First-principles data

PBEsol+DMFT predicts that HfV4CN4 in R3m has a Sommerfeld coefficient of 24.64 mJ/(mol K²). r2SCAN+U predicts that Ba2NdMoO6 in P-1 has a vibrational entropy S_vib at T = 50 K of 30 J/(mol K), a vibrational entropy S_vib at T = 100 K of 90 J/(mol K), a vibrational entropy S_vib at T = 200 K of 194 J/(mol K), a vibrational entropy S_vib at T = 298 K of 273 J/(mol K), a vibrational entropy S_vib at T = 600 K of 431 J/(mol K) and a vibrational entropy S_vib at T = 1000 K of 554 J/(mol K). DFT (PBEsol) gives Zr2S in P-3m1 an entropy at 298.15 K of 87.00 J/(mol K). a learned potential, quasi-harmonic to first order, at constant pressure, on a structure that the potential relaxed and DFT didn't predicts that ZrNbO3N in P21 has a constant-pressure heat capacity at 300 K from a machine-learning potential of 109.2 J/(mol K). r2SCAN, quasi-harmonic to first order, at constant pressure, with the electrons' part, if any gives K2NaFeF6 in Fm-3m a r2SCAN-calculated heat capacity Cp at 300 K of 230 J/(mol K). PBEsol+DMFT gives Ni2PdPt3Sb6 in R-3 a Sommerfeld coefficient of 14.93 mJ/(mol K²). DFT (r2SCAN) predicts that Co2NiIr in I-4m2 has a formation energy relative to the convex hull of 13 meV per atom, a cohesion energy of 5.31 eV atom⁻¹, a density of states at the Fermi level of 0.68 per eV per atom, an unrenormalised electronic heat capacity coefficient of 6.40 mJ/(mol K²), a D_calc of 12.93 g/cm^3 and a formation energy with SOC of -0.009 eV atom⁻¹. DFT (PBEsol) gives WAl in Fd-3m a wavenumber of the lowest-lying optical phonon at the Brillouin zone centre (negative if imaginary) of 152.0 cm⁻¹, a direction-averaged CLTE at 300 K of 7.527 10⁻⁶/K, a mean Gruneisen parameter ⟨γ⟩ (300 K) of 1.912, a constant-pressure heat capacity (Cp) at 300 K of 45.92 J/(mol K) and an entropy at 298.15 K of 56.32 J/(mol K). r2SCAN, harmonic predicts that Hg3BeS4 in I-42m (element: Hg) has an upper-to-lower edge frequency ratio of the lowest phonon band gap (r2SCAN, 1 if no gap) of 1.73, a zero-point vibrational energy (ZPVE) from the r2SCAN meta-GGA of 37.6 meV per atom, a DFT (r2SCAN) vibrational entropy at T = 298 K of 295.2 J/(mol K), an average vibrational frequency of Hg (r2SCAN) of 56 cm⁻¹, a Hg-sublattice mean force constant at the r2SCAN level of 68 N/m and a one-dimensional root-mean-square displacement of mercury at 0 K from r2SCAN of 0.0463 Å. DFT (r2SCAN) gives CeAuIn in P-62m a cohesion energy of 4.07 eV atom⁻¹, a density of states at the Fermi level of 0.49 per eV per atom, an unrenormalised electronic heat capacity coefficient of 3.45 mJ/(mol K²), a D_calc of 10.1 g/cm^3 and a formation energy with SOC of -0.823 eV atom⁻¹. DFT (r2SCAN) gives La2Zn2Ge in C2/m a formation energy relative to the convex hull of 74 meV per atom, a cohesion energy of 3.52 eV atom⁻¹, a density of states at the Fermi level of 0.65 per eV per atom, an unrenormalised electronic heat capacity coefficient of 7.70 mJ/(mol K²) and a D_calc of 6.32 g/cm^3. DFT (r2SCAN) gives DyCuOSe in P4/nmm a vibrational entropy S_vib at T = 50 K of 18.8 J/(mol K), a vibrational entropy S_vib at T = 100 K of 51.6 J/(mol K), a vibrational entropy S_vib at T = 200 K of 100.8 J/(mol K), a vibrational entropy S_vib at T = 298 K of 134.8 J/(mol K), a vibrational entropy S_vib at T = 600 K of 200.4 J/(mol K) and a vibrational entropy S_vib at T = 1000 K of 250.4 J/(mol K). r2SCAN+rVV10 gives amorphous Si40Y32Al28 oxynitride with 13% N (remark: a learned potential made the glass) a vibrational contribution to the entropy at 300 K of 1.91 k_B per atom and a phonon zero-point energy of 88.1 meV per atom. DFT (r2SCAN) predicts that Y2FeSn6 in Cmmm has a formation energy relative to the convex hull of 47 meV per atom, a cohesion energy of 3.99 eV atom⁻¹, a density of states at the Fermi level of 0.39 per eV per atom, an unrenormalised electronic heat capacity coefficient of 8.19 mJ/(mol K²), a D_calc of 7.03 g/cm^3 and a formation energy with SOC of -0.380 eV atom⁻¹. PBEsol+DMFT gives D1a WNi4 a Sommerfeld coefficient of 13.710 mJ/(mol K²). DFT (r2SCAN) predicts that La3B4 in Immm has a formation energy relative to the convex hull of 58 meV per atom, a cohesion energy of 5.61 eV atom⁻¹, a density of states at the Fermi level of 0.53 per eV per atom, an unrenormalised electronic heat capacity coefficient of 8.82 mJ/(mol K²) and a D_calc of 5.54 g/cm^3. DFT (r2SCAN) predicts that AuSn5As4 in I4/mmm has a formation energy relative to the convex hull of 37 meV per atom, a cohesion energy of 3.17 eV atom⁻¹, a density of states at the Fermi level of 0.40 per eV per atom, an unrenormalised electronic heat capacity coefficient of 9.5 mJ/(mol K²), a D_calc of 7.66 g/cm^3 and a formation energy with SOC of -0.046 eV atom⁻¹. PBEsol+DMFT predicts that ScHf4Ti in Amm2 (-2.4% biaxial strain in the (100) plane) has a Sommerfeld coefficient of 10.950 mJ/(mol K²). DFT (r2SCAN) predicts that Hf5ZrIn6 in Immm has a formation energy relative to the convex hull of 0.0 meV per atom, a cohesion energy of 4.61 eV atom⁻¹, a density of states at the Fermi level of 0.58 per eV per atom, an unrenormalised electronic heat capacity coefficient of 16.6 mJ/(mol K²), a D_calc of 10.8 g/cm^3 and a formation energy with SOC of -0.290 eV atom⁻¹. DFT (r2SCAN) gives ReN2 in P21/c a formation energy relative to the convex hull of 89 meV per atom, a cohesion energy of 5.67 eV atom⁻¹, a density of states at the Fermi level of 0.03 per eV per atom, an unrenormalised electronic heat capacity coefficient of 0.24 mJ/(mol K²), a D_calc of 13.25 g/cm^3 and a formation energy with SOC of 0.061 eV atom⁻¹. DFT (r2SCAN) gives LaYAlGe in Amm2 a formation energy relative to the convex hull of 60 meV per atom, a cohesion energy of 4.62 eV atom⁻¹, a density of states at the Fermi level of 0.53 per eV per atom, an unrenormalised electronic heat capacity coefficient of 4.96 mJ/(mol K²) and a D_calc of 5.22 g/cm^3. PBEsol+DMFT gives Hf2CoN2 in I4/mmm a Sommerfeld coefficient of 7.255 mJ/(mol K²). DFT (r2SCAN) gives BaMg2 in P63/mmc a vibrational entropy S_vib at T = 50 K of 20.1 J/(mol K), a vibrational entropy S_vib at T = 100 K of 51.9 J/(mol K), a vibrational entropy S_vib at T = 200 K of 96.3 J/(mol K), a vibrational entropy S_vib at T = 298 K of 124.8 J/(mol K), a vibrational entropy S_vib at T = 600 K of 176.1 J/(mol K) and a vibrational entropy S_vib at T = 1000 K of 214.2 J/(mol K). DFT (r2SCAN) predicts that NbRhGe in Pnma has a formation energy relative to the convex hull of 0.0 meV per atom, a cohesion energy of 5.92 eV atom⁻¹, a density of states at the Fermi level of 0.20 per eV per atom, an unrenormalised electronic heat capacity coefficient of 1.38 mJ/(mol K²) and a D_calc of 9.66 g/cm^3. DFT (r2SCAN) predicts that LaMgAg2Al2 in P-3m1 has a formation energy relative to the convex hull of 69 meV per atom, a cohesion energy of 3.41 eV atom⁻¹, a density of states at the Fermi level of 0.57 per eV per atom, an unrenormalised electronic heat capacity coefficient of 8.10 mJ/(mol K²) and a D_calc of 5.55 g/cm^3. DFT (r2SCAN) gives Tm9Fe10Ge10 in Immm a formation energy relative to the convex hull of 38 meV per atom, a density of states at the Fermi level of 0.48 per eV per atom, an unrenormalised electronic heat capacity coefficient of 32.5 mJ/(mol K²), a D_calc of 9.24 g/cm^3 and a net magnetisation without the 4f contribution of 0.00 μB per formula unit. PBEsol+DMFT gives TiWMoCo in Imm2 a Sommerfeld coefficient of 15.544 mJ/(mol K²). PBEsol+DMFT gives TiCo5Al4 in P4/mmm a Sommerfeld coefficient of 21.76 mJ/(mol K²). r2SCAN+U+rVV10 predicts that NiCl6F2 in C2/m has a formation energy relative to the convex hull of 159 meV per atom, a density of states at the Fermi level of 0.29 per eV per atom, an unrenormalised electronic heat capacity coefficient of 6.21 mJ/(mol K²) and a D_calc of 2.82 g/cm^3. r2SCAN+U, harmonic gives Li4MoO5 in Cc an upper limit over lower limit of the lowest-frequency gap in the r2SCAN+U phonon spectrum (set to 1 without a gap) of 1.05, a r2SCAN+U ZPE of 73.4 meV per atom, a r2SCAN+U vibrational entropy S_vib at 298 K of 157 J/(mol K) and a C_V/V (r2SCAN+U, harmonic, T = 298 K) of 3.47 MJ/(m³·K). DFT (r2SCAN) predicts that Pd2Pt6B in Fm-3m has a formation energy relative to the convex hull of 29 meV per atom, a cohesion energy of 5.49 eV atom⁻¹, a density of states at the Fermi level of 1.21 per eV per atom, an unrenormalised electronic heat capacity coefficient of 25.65 mJ/(mol K²), a D_calc of 17.65 g/cm^3 and a formation energy with SOC of -0.095 eV atom⁻¹. DFT (r2SCAN) gives GdSnO in P4/nmm a formation energy relative to the convex hull of 0.0 meV per atom, a cohesion energy of 5.68 eV atom⁻¹, a density of states at the Fermi level of 0.19 per eV per atom, an unrenormalised electronic heat capacity coefficient of 1.32 mJ/(mol K²), a D_calc of 7.74 g/cm^3 and a formation energy with SOC of -2.307 eV atom⁻¹.